Computed values

According to DD-RSH-CAM, interstitial Zn in 4H-ZnS [P63mc] (remark: further charges may be stable) has a transition level above valence band (+2/+1) of 2.86 eV, a transition level below conduction band (+2/+1) of 1.27 eV, a transition level above valence band (+1/0) of 3.10 eV and a transition level below conduction band (+1/0) of 1.03 eV.
At the r²SCAN+rVV10 with HSE06 band edges level, an antimony antisite on the indium site in ordered In0.2Al0.8Sb [No. 44] shows a transition level above valence band (+2/+1) of 0.27 eV, a transition level below conduction band (+2/+1) of 1.33 eV, a transition level above valence band (+1/0) of 0.68 eV, a transition level below conduction band (+1/0) of 0.92 eV, a transition level above valence band (0/-1) of 1.45 eV and a transition level below conduction band (0/-1) of 0.16 eV.
According to DFT-HSE06, Ga vacancy in Sr3Ga3SbSi2O14 [P321] has a transition level above valence band (+3/+2) of 1.17 eV, a transition level below conduction band (+3/+2) of 4.34 eV and a transition level below conduction band (+2/+1) of 3.98 eV.
According to DFT-HSE06, Mg on Ta's site in MgTa2O6 [P42/mnm] has a transition level above valence band (-2/-3) of 0.72 eV and a transition level below conduction band (-2/-3) of 3.68 eV.
According to r²SCAN with HSE06 band edges, O vacancy in MgNb2O6 [Pbcn] (site 8d at 0.08 0.12 0.59) (remark: further charges may be stable) has a transition level above valence band (+2/+1) of 3.57 eV.
At the DFT-HSE06 level, hydrogen at an interstitial site in HoCuS2 [No. 62] (remark: 4f levels left out) shows a transition level above valence band (+1/-1) of 1.57 eV and a transition level below conduction band (+1/-1) of 1.06 eV.
According to DFT-HSE06, Nb on W's site in CaWO4 [I41/a] (remark: further charges may be stable) has a transition level above valence band (+1/-1) of 1.35 eV and a transition level below conduction band (+1/-1) of 4.34 eV.
At the DD-RSH-CAM level, cobalt substituting for zinc in AgZnVO4 [No. 82] (remark: further charges may be stable) shows a transition level above valence band (+3/+1) of 0.65 eV, a transition level below conduction band (+3/+1) of 4.96 eV, a transition level above valence band (+1/0) of 1.67 eV, a transition level below conduction band (+1/0) of 3.93 eV, a transition level above valence band (0/-1) of 4.19 eV and a transition level below conduction band (0/-1) of 1.42 eV.
At the PBE0 level, hafnium substituting for yttrium in cubic Y2O3 [No. 206] shows a transition level above valence band (+1/0) of 5.57 eV and a transition level above valence band (0/-1) of 5.85 eV.
According to DFT-HSE06, silicon substituting for antimony in Sr2YSbO6 [No. 14] has a transition level above valence band (0/-1) of 1.31 eV and a transition level below conduction band (0/-1) of 4.46 eV.
According to DFT-HSE06, Sb vacancy in Ba2GeSb4S10 [P42/mbc] (site 8h at 0.13 0.41 0) (remark: further charges may be stable) has a transition level above valence band (+1/-1) of 1.04 eV, a transition level below conduction band (+1/-1) of 0.82 eV, a transition level above valence band (-1/-3) of 1.19 eV and a transition level below conduction band (-1/-3) of 0.67 eV.
At the DFT-HSE06 level, the complex formed by a nitrogen monovacancy and magnesium substituting for gallium in wurtzite GaN [No. 186] shows a transition level above valence band (+2/0) of 0.79 eV and a transition level below conduction band (+2/0) of 2.41 eV.